Computed values

r2SCAN with HSE06 band edges predicts that a Zr atom occupying a Lu lattice site (ZrLu) in rhombohedral RbLuO₂ in R3̄m, No. 166 (at the allowed chemical potentials that minimize its formation energy) (remark: further charges may be stable) has a formation energy E_f of the defect with charge +1 for a Fermi level at the top of the valence band of -3.21 eV and a formation energy E_f of the defect with charge 0 for a Fermi level at the top of the valence band of 1.17 eV.
r2SCAN with HSE06 band edges gives interstitial H in MgS in F-43m (in the growth that favours it most) a formation energy E_f of the defect with charge +1 for a Fermi level at the top of the valence band of -0.21 eV, a formation energy E_f of the defect with charge 0 for a Fermi level at the top of the valence band of 2.83 eV and a formation energy E_f of the defect with charge -1 for a Fermi level at the top of the valence band of 4.84 eV.